Simulation summary

[PET-OMat-S (machine-learned potential)] cubic strontium fluoride (Fm3̄m): unit-cell volume = 201.8 Å³, number of atoms in the cell = 12
[r2SCAN] CdMg₂Sb₂ (P3m1): unit-cell volume = 132.1 Å³, number of atoms in the cell = 5
[PBE] lead iodide (PbI₂) (Pbcn): unit-cell volume (Z = 4) = 563.8 Å³
[PBEsol] rubidium hexachlorotitanate (Rb₂TiCl₆) (P3̄m1): unit-cell volume (Z = 1) = 239.7 Å³
[PBEsol] α-tin (Fd3̄m): unit-cell volume = 280.3 Å³, number of atoms in the cell = 8
[r2SCAN] IrCuTeSe₃ (P2₁): unit-cell volume (12 atoms) = 240.5 Å³, volume per atom = 20.04 Å³
[SCAN+rVV10] Ba₂SbNbO₆ (C2/m): unit-cell volume = 303.1 Å³, number of formula units Z = 2, volume per atom = 15.15 Å³
[r2SCAN] TiCoIn (Cmcm): unit-cell volume = 202.8 Å³, number of atoms in the cell = 12
[r2SCAN+rVV10] TaNa₂CsSe₄ (I4̄2m): unit-cell volume = 518.1 Å³, number of atoms in the cell = 16
[LDA] Sn₂MgO₄ (R3m): unit-cell volume (hexagonal axes) = 563.8 Å³, number of atoms in the cell = 42, volume per atom = 13.42 Å³
[r2SCAN+D3(BJ)] Hf3SnS8 (P-3m1): unit-cell volume = 272.0 Å³, number of formula units Z = 1
[vdW-DF3-opt1] Sb₂H₈IBr (P4mm): unit-cell volume = 188.1 Å³, number of formula units Z = 1